1. dithallium tritelluride [Cc, monoclinic]: GGA-PBEsol unit cell volume 667.6 Å³, number of atoms in the cell 20
2. 1T-vanadium disulfide: r2SCAN+rVV10 unit cell volume (3 atoms) 52.80 Å³
3. Sn5C3Ge2 [I-4m2]: HSE06 hybrid DFT unit cell volume (20 atoms) 406.1 Å³
4. TiPd$_{2}$O$_{6}$ [P$\bar{3}$1m, trigonal]: MACE-MPA-0 (machine-learned potential) unit cell volume (9 atoms) 96.88 Å³, volume per atom 10.76 Å³
5. Os3Ir2Cu3 [P-6m2]: r2SCAN meta-GGA unit cell volume (Z = 1) 107.0 Å³, volume per atom 13.37 Å³
6. Re$_{7}$Os [P$\bar{6}$m2, hexagonal]: SG4 unit cell volume (Z = 1) 115.7 Å³
7. ilmenite-type MgGeO3 [R-3]: DFT-LDA unit cell volume (hexagonal axes, 30 atoms) 285.2 Å³
8. CaRhB [P4/nmm, tetragonal]: r2SCAN+rVV10 unit cell volume (Z = 2) 116.6 Å³
9. Ga2PN [Amm2]: r2SCAN+rVV10 unit cell volume (8 atoms) 134.2 Å³, volume per atom 16.77 Å³
10. PbCdSn$_{2}$TeSe$_{3}$ [C2, monoclinic]: MACE-MPA-0 (machine-learned potential) unit cell volume (Z = 4) 913.9 Å³
11. RbNa$_{2}$HoI$_{6}$ [C2, monoclinic]: r2SCAN+rVV10 unit cell volume 883.0 Å³, number of formula units Z 2, volume per atom 44.15 Å³
12. Ba$_{4}$NiAu [Pmc2$_{1}$, orthorhombic]: GGA-PBEsol unit cell volume 486.0 Å³, number of formula units Z 2, volume per atom 40.50 Å³
13. MgZnMnTi$_{3}$O$_{8}$ [R3m, rhombohedral]: r2SCAN meta-GGA unit cell volume (hexagonal axes, 42 atoms) 457.8 Å³, volume per atom 10.90 Å³
14. LaZn [Pm$\bar{3}$m, cubic]: MACE-MPA-0 (machine-learned potential) unit cell volume 53.30 Å³, number of formula units Z 1, volume per atom 26.65 Å³
15. orthorhombic FrSrB₃H₁₂ [P2₁2₁2, No. 18]: r2SCAN meta-GGA unit cell volume 399.2 Å³, number of formula units Z 2
16. Zr$_{2}$GaTe [Cmcm, orthorhombic]: r2SCAN+rVV10 unit cell volume (16 atoms) 354.4 Å³
17. MoIr [R$\bar{3}$m, rhombohedral]: GGA-PBEsol unit cell volume (hexagonal axes, Z = 3) 87.68 Å³
18. HgCd$_{4}$Te$_{5}$ [I$\bar{4}$m2, tetragonal]: r2SCAN+rVV10 unit cell volume 692.4 Å³, number of atoms in the cell 20, volume per atom 34.62 Å³
19. Na$_{2}$DyCl$_{5}$ [Pnma, orthorhombic]: r2SCAN+rVV10 unit cell volume (Z = 4) 723.8 Å³
20. Li2SiS3 [Cmc21]: r2SCAN+rVV10 unit cell volume 462.7 Å³, number of formula units Z 4
21. BaCa$_{2}$Sn [Cmcm, orthorhombic]: HSE06 hybrid DFT unit cell volume 650.6 Å³, number of formula units Z 4
22. anti-K2NiF4-type Ca$_{4}$Bi$_{2}$O: r2SCAN meta-GGA unit cell volume 371.7 Å³, number of formula units Z 2, volume per atom 26.55 Å³
23. LaAlWO$_{6}$ [P312, trigonal]: GGA-PBEsol unit cell volume 114.1 Å³, number of formula units Z 1
24. PtPd$_{3}$Ge$_{4}$ [Pm, monoclinic]: PET-OMat-S (machine-learned potential) unit cell volume (8 atoms) 133.6 Å³